Calculated properties

formula; symmetry; case; method; cubic forces at classical thermal displacements percent of harmonic; four phonon percent of heat carrying phonons scattering; tunnelling percent of conductivity
silver magnesium indium telluride AgMg₂InTe₄; #121; at T = 300 K; r2SCAN+rVV10; 23; 28; 3
calcium metavanadate; #12; at T = 300 K; r2SCAN; 15; 21; 11